{"formula": "AuSCl", "sg": "P-1", "xc": "r2SCAN+rVV10 shifted to the HSE06 gap", "refractive index at 589 nm at 39° to the c axis": 2.56, "refractive index at 589 nm for light polarized at 40° to b": 2.78, "index of refraction at 40° to the a-axis for a wavelength of 589 nm": 3.25}
{"formula": "Rb2RuCl2F4", "sg": "C2/m", "xc": "r2SCAN+rVV10 shifted to the HSE06 gap", "refractive index (589 nm, nearly ⊥ ab plane)": 1.65, "index of refraction at 8° to the a-axis for a wavelength of 589 nm": 1.70, "principal refractive index at 589 nm approximately along b*": 1.91}
{"formula": "NaMo(SO4)2", "sg": "P-3", "xc": "r2SCAN+U shifted to the HSE06 gap", "no(589 nm)": 1.73, "nc(589 nm)": 1.76}
{"formula": "SrBi6V4O20", "sg": "P-1", "xc": "r2SCAN shifted to the HSE06 gap", "refractive index at 589 nm for light polarized at 35° to b": 2.24, "refractive index at 589 nm at 53° to the c axis": 2.30, "index of refraction at 33° to the a-axis for a wavelength of 589 nm": 2.32}